[rSCAN] cubic RhNb3 (Fm-3m): DOS near EF (about ±0.2 eV) = 0.616 states/eV per atom, average Fermi velocity = 3.759 10⁵ m/s
[r2SCAN+rVV10] orthorhombic VCuK2S4 (Fddd), at a temperature of 300 K: lattice thermal conductivity (kL) = 1.2 W m-1 K-1, lattice thermal conductivity κ_pure of isotopically pure material = 1.2 W m-1 K-1, phonon thermal conductivity for a grain size of 100 nm = 1.0 W m-1 K-1, thermal diffusivity of the lattice = 0.78 mm²/s, constant-volume heat capacity = 1.56 MJ/(m³ K), specific-heat-weighted anharmonic phonon linewidth in percent of frequency = 3.4
[r2SCAN] ZnMoN2 (P63/mmc), at 600 K: κ-weighted median phonon group velocity for transport along the least conductive direction = 3.2 km s⁻¹, τ_median of heat carriers along the axis of smallest κ = 2.5 ps
[r2SCAN] monoclinic Pt3La3Ge (C2/m): density of states at the Fermi energy including spin-orbit interaction = 0.71 per eV per atom
[r2SCAN] Heusler Zn2AuAg(111), terminated by a half-occupied layer of Ag, with Zn beneath: Δz of surface Ag (positive away from the slab center) = -0.25 Å
[r2SCAN+rVV10 with HSE06 band edges] monoclinic ScTbRb2Te4 (P2/m), Zr(Sc) defect, under the most favorable growth conditions for the defect: formation energy with the Fermi level at midgap = 0.03 eV
[r2SCAN] tetragonal Ga6CuCa (P4/mmm): shear modulus μ = 26.9 GPa, modulus of elasticity in tension = 71.8 GPa, Poisson's ratio σ = 0.33, D_calc = 5.93 g/cm3, inverse volume compressibility = 71.1 GPa, AU = 0.21
[HSE06] Si3Ge (112) [diamond structure (110)]/Si (110) heterojunction (remark: not checked against measurements): VBO (Si3Ge − Si) = 0.26 eV, CBO (Si3Ge − Si) = -0.03 eV; vs experiment: the interface of Si with Si0.75Ge0.25: conduction band offset = 0 eV (in size, film, strained, on unstrained Si (y = 0), error 60 meV, in situ x-ray photoemission); the interface of Si0.75Ge0.25 with Si: valence band offset = 0.13 eV (Si0.75Ge0.25's edge is the higher)
[r2SCAN+U] tetragonal MnFr2F5 (P4/mmm): avg. Bader vol. (Fr) = 39.2 Å³, avg. Bader vol. (Mn) = 7.6 Å³, avg. Bader vol. (F) = 15.5 Å³
[r2SCAN+rVV10] I-4 Cu2ZnGeTe4(001) on Pm-3m SrTiO3(100): work of separation = 0.867 J/m2, closest atomic contact across the interface = 1.79 Å, dipole-induced potential shift at the interface = 2.58 eV
[HSE06] monoclinic Cd3O2Cl2 (P21/c): computed minimum vertical gap between the valence and conduction bands = 2.87 eV, computed E_gap with SO coupling = 2.71 eV
[r2SCAN+U] monoclinic WNiLi4O6 (C2): 300 K effective density of valence-band states NV = 9.8e+19 per cm³, valence-band separation Ev1 − Ev2 within the VBM spin channel = 0.09 eV, ΔE to VB top of opposite spin = 0.47 eV
[r2SCAN+U] rhombohedral PtMn2Ba3O9(10-11) (R-3m), Ba-terminated, with O beneath and, on the other side, BaO-terminated, with Ba beneath: surface energy averaged over both terminations = 0.83 J/m2, height of occupied surface states above the valence-band maximum (VBM) = 0.13 eV, lowest empty surface level below the bottom of the conduction band = 0.55 eV, isotropic part of the mean tensile surface stress = 0.6 N/m
[HSE06] zincblende BP(100), terminated by a half-occupied layer of P, with B beneath, from the bulk band edges: valence band maximum below the vacuum level = 6.32 eV
[PBEsol] trigonal Ti4Pt2N3 (P-3m1): shear modulus μ = 120 GPa, modulus of elasticity in tension = 312 GPa
[HSE06] MgO, (Li(Mg) + Sc(Mg)) complex: complex binding energy (> 0 is attractive) for (Li(Mg)–Sc(Mg))[+1] formed from Li(Mg)[0] + Sc(Mg)[+1] = 0.17 eV, complex binding energy (> 0 is attractive) for (Li(Mg)–Sc(Mg))[0] formed from Li(Mg)[−1] + Sc(Mg)[+1] = 0.53 eV
[r2SCAN] triclinic Al2Pd13 (P-1): mean net atomic charge of Pd from Bader analysis = -0.29 e, mean net atomic charge of Al from Bader analysis = 1.88 e
[HSE06] spinel Rh2ZnO4: computed minimum vertical gap between the valence and conduction bands = 2.90 eV; vs experiment: band gap = 2.2 eV (spinel, approximate)
[TM] tetragonal CuRh3Ca2Sb4 (P-4m2): DOS near EF (about ±0.4 eV) = 0.542 states/eV per atom
[r2SCAN] rhombohedral GaRu8Fe4Si3 (R-3m): avg. Bader vol. (Fe) = 9.4 Å³, avg. Bader vol. (Ru) = 15.5 Å³, avg. Bader vol. (Ga) = 10.9 Å³, avg. Bader vol. (Si) = 10.7 Å³
[r2SCAN] trigonal Hf2YBa3O9 (P-3m1): total magnetic moment per atom = 0.07 μB per atom
[HSE06] BaMnF6 (R-3): computed minimum vertical gap between the valence and conduction bands = 5.61 eV
[r2SCAN+rVV10] NbAu2 (11-20)/HfTe2 (0001): work of separation = 1.05 J/m2, closest atomic contact across the interface = 2.72 Å, work function difference (NbAu2 minus HfTe2) = 0.35 eV
[r2SCAN] oP10-CrB4: principal EFG component Vzz at the Cr site = 7.00 ×10²¹ V/m², asymmetry parameter of the electric field gradient at Cr = 0.85, modulus of the chromium nuclear quadrupole coupling e²Qq/h = 25.4 MHz, highest Cr NQR frequency = 14.1 MHz
[evGW0] chalcopyrite CdSiP2, using the r²SCAN-relaxed structure: computed energy gap = 2.24 eV; vs experiment: band gap = 2.2 eV
[r2SCAN] monoclinic IrTl2Li2O6 (C2/m): ρ × λ (worst axis) = 536 ×10⁻¹⁶ Ω m², current spin polarization = -100 %
[r2SCAN+rVV10] rhombohedral PuLa3Cs4S8 (R-3m): average volume per atom = 31.8 Å3/atom
[r2SCAN] rhombohedral GaPd3Mg3 (R-3m): wavelength of the reflectance dip = 440 nm, reflectance at the dip = 40 %
[MACE-MPA-0 (machine-learned potential)] tetragonal Al5Ni4Ta (P4/mmm), (001) biaxial strain, ε = +1%: average volume per atom = 13.0 Å3/atom
[r2SCAN] InZr3C2 MAX phase: unscreened intraband plasma energy = 3.56 eV, smallest principal Drude plasma energy ħω_p = 1.87 eV, energy of the lowest plasmon mode = 15.96 eV, solar absorptance αs (opaque) = 49 %, luminous transmittance of a 10 nm thick film = 26 %, width of the photon-energy range with hyperbolic dispersion = 0.00 eV
[TM] orthorhombic Ag2GeSTe2(010) (Cmc21), 10.9 Å thick: surface EA = 4.48 eV
[PBE0] rutile SnO2 (P42/mnm), F on O's site next to F on O's site: complex binding energy (> 0 is attractive) for (F(O)–F(O))[+2] formed from F(O)[+1] + F(O)[+1] = -0.24 eV